Calculated properties

FePtCo6 (P4/mmm, no. 123) | MACE-MPA-0 (machine-learned potential) | cell volume V: 94.17 Å³ | number of atoms in the cell: 8
La8Ni2Rh (C2/m, no. 12) | r²SCAN | cell volume V (22 atoms): 693.7 Å³ | volume per atom: 31.53 Å³
ReZn (Pm-3m) | PET-OMat-S (machine-learned potential) | cell volume V: 28.27 Å³ | number of formula units Z: 1
NaGaTe2 (I-42d, no. 122) | r²SCAN+rVV10 | cell volume V (16 atoms): 525.8 Å³
FePtAl2 (P4/mmm, no. 123) | LDA | cell volume V (Z = 1): 49.85 Å³
GaAl5PAs5 (P3m1, no. 156) | SevenNet-l3i5 (machine-learned potential) | cell volume V (12 atoms): 220.6 Å³
HfSn2O6 (P2) | r²SCAN | cell volume V (18 atoms): 218.0 Å³ | volume per atom: 12.11 Å³
DyAuPd4 (F-43m, no. 216) | r²SCAN | cell volume V: 416.4 Å³ | number of atoms in the cell: 24 | volume per atom: 17.35 Å³
HfTi2Mo9 (Immm, no. 71) | PBEsol | cell volume V: 375.3 Å³ | number of formula units Z: 2
TaNbWSi6 (Fmm2, no. 42) | LDA | cell volume V: 498.6 Å³ | number of formula units Z: 4 | volume per atom: 13.85 Å³
Be4V2O9 (P-4) | r²SCAN | cell volume V (15 atoms): 160.8 Å³
Sn2GePb (P-4m2, no. 115) | PBE | cell volume V (Z = 1): 139.2 Å³
Y2Ni3InGe4 (P-4m2) | MACE-MPA-0 (machine-learned potential) | cell volume V: 175.2 Å³ | number of formula units Z: 1 | volume per atom: 17.52 Å³
CdCS3 (R-3c, no. 167) | LDA | cell volume V (hexagonal axes, Z = 6): 561.9 Å³
Mg3Zn5S3O2SeTe2 (Pmm2, no. 25) | MACE-MPA-0 (machine-learned potential) | cell volume V (Z = 1): 335.3 Å³
HgC4F6 (P-1, no. 2) | rev-vdW-DF2 | cell volume V (11 atoms): 160.8 Å³ | volume per atom: 14.62 Å³
TiRh (R-3m, no. 166) | PET-OMAD-S (machine-learned potential) | cell volume V (hexagonal axes): 87.95 Å³ | number of atoms in the cell: 6
Pb4SnS5 (I4/mmm, no. 139) | PET-OMAD-S (machine-learned potential) | cell volume V (20 atoms): 506.4 Å³
KTeO2F (Cc) | r²SCAN | cell volume V: 373.8 Å³ | number of atoms in the cell: 20
α-germanium | PBEsol | cell volume V (8 atoms): 182.7 Å³ | volume per atom: 22.84 Å³
Heusler MgNi2In | PET-OMat-S (machine-learned potential) | cell volume V (Z = 4): 235.4 Å³
CsAgZnSe2 (I-4m2, no. 119) | r²SCAN+D3(BJ)-ATM | cell volume V (10 atoms): 266.8 Å³
Pd3Bi2Se (C2/c, no. 15) | r²SCAN | cell volume V (Z = 4): 489.4 Å³ | volume per atom: 20.39 Å³
caesium triiodide (CsI3) (R-3m, no. 166) | LDA | cell volume V (hexagonal axes): 512.9 Å³ | number of atoms in the cell: 12
AuZnIn2 (Amm2, no. 38) | r²SCAN | cell volume V: 166.2 Å³ | number of formula units Z: 2
γ-gallium(II) selenide | LDA | cell volume V (hexagonal axes, Z = 6): 282.1 Å³ | volume per atom: 23.50 Å³
SnPt3Se8 (C2/m) | r²SCAN+D3(BJ)-ATM | cell volume V: 550.0 Å³ | number of formula units Z: 2 | volume per atom: 22.92 Å³
cubic boron monoarsenide (F-43m, no. 216) | PBEsol | cell volume V: 108.4 Å³ | number of formula units Z: 4
Li3Zn2Bi2 (C2/m, no. 12) | PBEsol | cell volume V (14 atoms): 276.1 Å³
CuBiSCl2 (Cmcm, no. 63) | PBE | cell volume V: 453.5 Å³ | number of formula units Z: 4 | volume per atom: 22.68 Å³
trilithium hexafluorogallate (Li3GaF6) (R3, no. 146) | PBEsol | cell volume V (hexagonal axes, Z = 3): 293.1 Å³
MnZr2TaO8 (C2/m, no. 12) | r²SCAN+U | cell volume V: 289.2 Å³ | number of atoms in the cell: 24